Calculated properties

Calculations on WO3 (001) on MgSc2S4 (100) with r2SCAN+rVV10 with HSE06 band edges yield a valence offset (film less substrate) of -2.33 eV and a conduction offset (film less substrate) of -3.27 eV.
With r2SCAN+rVV10 with HSE06 band edges, we obtain for I-42d AgGaS2(110) on Fm-3m LiBr(110) a valence offset (film less substrate) of 1.70 eV and a conduction offset (film less substrate) of -2.17 eV.
Calculations on LaN (100) on BiAlO3 (11-20) with r2SCAN+rVV10 with HSE06 band edges yield a valence offset (film less substrate) of 2.21 eV and a conduction offset (film less substrate) of -0.824 eV.
Calculations on ZnPtF6 (01-12) on HfO2 (010) [Pbca] with r2SCAN+rVV10 with HSE06 band edges yield a valence offset (film less substrate) of -0.29 eV and a conduction offset (film less substrate) of -2.03 eV.
Calculations on CrN (100) on YCuS2 (100) with r2SCAN+rVV10 with HSE06 band edges yield a valence offset (film less substrate) of 0.07 eV and a conduction offset (film less substrate) of -0.96 eV.
Calculations on MgF2 (110) on TcP3 (100) with r2SCAN+rVV10 with HSE06 band edges yield a valence offset (film less substrate) of -5.92 eV and a conduction offset (film less substrate) of 2.76 eV.
Calculations on ZnTe (100) on MgGeAs2 (001) with r2SCAN+rVV10 with dielectric-dependent hybrid r2SCAN band edges (remark: not checked against measurements) yield a valence offset (film less substrate) of 0.31 eV and a conduction offset (film less substrate) of 0.92 eV.
Calculations on cubic LaAlO3 (110) on Cs2ZrCl6 (110) with r2SCAN+rVV10 with HSE06 band edges yield a valence offset (film less substrate) of 1.22 eV and a conduction offset (film less substrate) of 1.16 eV.
With r2SCAN+rVV10 with HSE06 band edges, we obtain for RbO (011) on hexagonal CdSe (10-10) a valence offset (film less substrate) of 1.14 eV and a conduction offset (film less substrate) of 3.18 eV.
Calculations on AlF3 (11-20) on Ba3MgNb2O9 (11-20) with r2SCAN+rVV10 with HSE06 band edges yield a valence offset (film less substrate) of -3.89 eV and a conduction offset (film less substrate) of 2.60 eV.
With r2SCAN+rVV10 with HSE06 band edges, we obtain for ScAl3N4 (010) [wurtzite (11-20)] on CaGeN2 (100) a valence offset (film less substrate) of -0.733 eV and a conduction offset (film less substrate) of 0.297 eV.
Calculations on BeTe (110) on cubic ZnS (110) with r2SCAN+rVV10 yield a valence offset (film less substrate) of 1.56 eV.
With r2SCAN+rVV10 with HSE06 band edges, we obtain for Na2Te (110) on Ge (111), fit 3 a valence offset (film less substrate) of -1.85 eV and a conduction offset (film less substrate) of 0.200 eV.
With r2SCAN+rVV10 with HSE06 band edges, we obtain for CoO (100) on InGaAs2 (001) [zincblende (100)] a valence offset (film less substrate) of -1.33 eV and a conduction offset (film less substrate) of 1.72 eV.
With r2SCAN+rVV10 with HSE06 band edges, we obtain for Si (100) on CaCN2 (01-12) a valence offset (film less substrate) of 2.56 eV and a conduction offset (film less substrate) of -1.18 eV.
Calculations on La2Hf2O7 (110) on PbTi3O7 (100) with r2SCAN+rVV10 with HSE06 band edges yield a valence offset (film less substrate) of -1.25 eV and a conduction offset (film less substrate) of 1.37 eV.
With r2SCAN+rVV10 with HSE06 band edges, we obtain for Fe2O3 (0001) on GaPO4 (0001) a valence offset (film less substrate) of 1.58 eV and a conduction offset (film less substrate) of -1.69 eV.
With r2SCAN+rVV10 with HSE06 band edges, we obtain for ScNiBi (110) on CuAlTe2 (110) a valence offset (film less substrate) of 1.24 eV and a conduction offset (film less substrate) of -0.670 eV.
With r2SCAN+rVV10 with HSE06 band edges, we obtain for Ga2AsP (112) [zincblende (110)] on TiO2 (112) [I4_1/amd], fit 2 a valence offset (film less substrate) of 2.65 eV and a conduction offset (film less substrate) of 0.820 eV.
With r2SCAN+rVV10 with HSE06 band edges, we obtain for Fm-3m LiCl(100) on R-3m CuCrO2(1-102) a valence offset (film less substrate) of -2.60 eV and a conduction offset (film less substrate) of 2.03 eV.
Calculations on F-43m ScNiSb(110) on Imma Zn2SnO4(010) [spinel (110)] with r2SCAN+rVV10 with HSE06 band edges yield a valence offset (film less substrate) of 3.02 eV and a conduction offset (film less substrate) of 0.57 eV.
Calculations on SnO2 (101) on hexagonal MoS2 (0001) with r2SCAN+rVV10 with HSE06 band edges yield a valence offset (film less substrate) of -2.50 eV and a conduction offset (film less substrate) of -1.09 eV.
Calculations on NaH (100) on TlBr (110) with r2SCAN+rVV10 with HSE06 band edges yield a valence offset (film less substrate) of 0.13 eV and a conduction offset (film less substrate) of 3.17 eV.
With r2SCAN+rVV10 with HSE06 band edges, we obtain for InP (110) on CuAlTe2 (110) a valence offset (film less substrate) of -0.41 eV and a conduction offset (film less substrate) of -1.14 eV.
Calculations on Cmc21 Si2N2O(110) on Pbcn BiVO4(010) with r2SCAN+rVV10 with HSE06 band edges yield a valence offset (film less substrate) of 0.24 eV and a conduction offset (film less substrate) of 3.34 eV.
Calculations on Mg2SiO4 (010) on Sc2O3 (100) with r2SCAN+rVV10 with HSE06 band edges yield a valence offset (film less substrate) of -1.00 eV and a conduction offset (film less substrate) of 0.09 eV.
With r2SCAN+rVV10 with HSE06 band edges, we obtain for SrCN2 (01-12) on Cu2S (100) a valence offset (film less substrate) of -0.42 eV and a conduction offset (film less substrate) of 2.67 eV.
With r2SCAN+rVV10 with HSE06 band edges, we obtain for BeO (10-10) on TlF (100) a valence offset (film less substrate) of -2.40 eV and a conduction offset (film less substrate) of 3.70 eV.
With r2SCAN+rVV10 with HSE06 band edges, we obtain for SrZnO2 (001) on MoSe2 (0001) a valence offset (film less substrate) of -1.37 eV and a conduction offset (film less substrate) of 1.08 eV.
With r2SCAN+rVV10 with HSE06 band edges, we obtain for P21/m HfSe3(001) on I4/mcm RbN3(001) a valence offset (film less substrate) of 0.15 eV and a conduction offset (film less substrate) of -4.58 eV.
With r2SCAN+rVV10 with HSE06 band edges, we obtain for BiGaO3 (100) on SiO2 (110) [I-42d] a valence offset (film less substrate) of 2.26 eV and a conduction offset (film less substrate) of -2.63 eV.
With r2SCAN+rVV10 with HSE06 band edges, we obtain for R-3m TlErS2(0001) on P-1 Nb2Se9(010) (remark: 4f levels left out) a valence offset (film less substrate) of 0.61 eV and a conduction offset (film less substrate) of 0.93 eV.